TlCl (110)/KrF₂ (101) / r2SCAN+rVV10 / interfacial work of separation: 1.89 J m⁻² / closest atomic contact across the interface: 2.02 Å / interface dipole potential: -1.04 eV
Os (0001)/MoN-ended δ-MoN-structured MoN (112̄0) / r2SCAN+rVV10 / interfacial work of separation: 4.46 J m⁻² / adhesion energy W_ad (capped at twice the metal's surface energy): 4.46 J m⁻² / θ_c: 77.0 degrees / film–substrate separation: 2.04 Å
NiAl (110)/B-ended aluminium diboride-structured YB₂ (0001) / r2SCAN+rVV10 / interfacial work of separation: 4.40 J m⁻² / adhesion energy W_ad (capped at twice the metal's surface energy): 4.00 J m⁻² / θ_c: 0 degrees / film–substrate separation: 1.78 Å
Cr (110)/rhombohedral perovskite-structured LaAlO₃ (101̄4) / r2SCAN+rVV10 (remark: this method failed a lab check: a work of adhesion's change between two substrates) / interfacial work of separation: 1.90 J m⁻² / adhesion energy W_ad (capped at twice the metal's surface energy): 1.90 J m⁻² / θ_c: 113 degrees
P42/nmc ZrO2(101) on P21/c Ba2Bi2O5(100) / r2SCAN+rVV10 / interfacial work of separation: 1.06 J m⁻² / closest atomic contact across the interface: 2.00 Å / interface dipole potential: 1.24 eV
Pnma TiSi(110) on P63/mmc K3Bi(10-11) / r2SCAN+rVV10 (remark: this method failed a lab check: work of separation) / interfacial work of separation: 0.80 J m⁻²
LiF (100)/BiOI (001) / r2SCAN+rVV10 / interfacial work of separation: 0.216 J m⁻² / closest atomic contact across the interface: 3.16 Å / interface dipole potential: 0.0518 eV
LiF (100)/ZrSe₃ (001) / r2SCAN+rVV10 / interfacial work of separation: 0.265 J m⁻² / closest atomic contact across the interface: 3.08 Å / interface dipole potential: 0.0872 eV